With HSE, we obtain for Al2Pd3Zn in #123 (fixed Mg2Pd3Zn cell) a lowest optical phonon at the zone centre (negative if imaginary) of 66.35 cm⁻¹.
Calculations on Nb9Fe2Ru in #12 with r²SCAN yield a longitudinal speed of sound in a polycrystal of 5.853 km/s, a transverse speed of sound in a polycrystal of 2.949 km/s and an elastic Debye temperature of 388.9 K.
Calculations on Ba3Mg2 in #123 with r²SCAN yield a calculated band gap of 0.00 eV.
With r2SCAN+SOC, we obtain for ScFe4Sn6 in #121 a magnetic anisotropy constant of -0.73 MJ/m³, a magnetic anisotropy energy of -0.25 meV per magnetic atom and a spin magnetisation of 0.48 T.